Computed values

According to GW (G₀W₀@r2SCAN), Tl₂Sr(SeO₄)₂ (R3̄m) has a calculated least direct gap of 6.74 eV, a quasiparticle weight at valence top of 0.80, a quasiparticle weight at conduction bottom of 0.83, a calculated band gap with spin-orbit coupling of 6.37 eV and a calculated least direct gap with spin-orbit coupling of 6.67 eV.

According to r2SCAN, RaSr2O3 (P-3m1) has a calculated least direct gap of 3.07 eV and a calculated band gap with spin-orbit coupling of 2.98 eV.

At the HSE06 level, La2ZrS5 (Pnma) shows a calculated least direct gap of 1.86 eV.

At the r2SCAN+rVV10 level, NdI₂Br (C2/m) (remark: 4f levels left out) shows a calculated least direct gap of 3.02 eV, a calculated band gap with spin-orbit coupling of 2.82 eV and a calculated least direct gap with spin-orbit coupling of 2.88 eV.

According to HSE06, K₂BaGeSe₄ (I4̄2m) has a calculated least direct gap of 2.69 eV and a calculated band gap with spin-orbit coupling of 2.67 eV.

At the HSE06 level, Ca₂YNbO₆ (calcium yttrium niobium oxide) (Pc) shows a calculated least direct gap of 5.50 eV and a calculated band gap with spin-orbit coupling of 5.39 eV.

According to HSE06, Fe(SO₄)₂ (P1) has a calculated least direct gap of 0.47 eV.

According to HSE06, LiAc₃Ru₂O₉ (lithium actinium ruthenium oxide) (P3̄m1) has a calculated least direct gap of 1.06 eV.

At the HSE06 level, Na3Ca3InP4 (P63mc) shows a calculated least direct gap of 1.66 eV and a calculated band gap with spin-orbit coupling of 1.66 eV.

At the HSE06 level, KMnAlO₄ (potassium manganese aluminum oxide) (P2/m) shows a calculated least direct gap of 4.25 eV.

At the HSE06 level, SrCa₂SnS₄ (strontium calcium tin sulfide) (P2/m) shows a calculated least direct gap of 2.69 eV, a calculated band gap with spin-orbit coupling of 2.52 eV and a calculated least direct gap with spin-orbit coupling of 2.66 eV.

According to HSE06, PbEu₂S₃ (lead europium sulfide) (P3̄m1) has a calculated least direct gap of 1.47 eV.

At the HSE06 level, CaAgO₂ (calcium silver oxide) (C2/m) shows a calculated least direct gap of 0.86 eV, a calculated band gap with spin-orbit coupling of 0.58 eV and a calculated least direct gap with spin-orbit coupling of 0.86 eV.

At the HSE06 level, Sb₂O₅ (C2/c) shows a calculated least direct gap of 2.43 eV.

At the HSE06 level, S₄O₁₁ (P2₁) shows a calculated least direct gap of 4.82 eV.

At the HSE06 level, GaGe2Si4As (C2/m) shows a calculated least direct gap of 0.69 eV.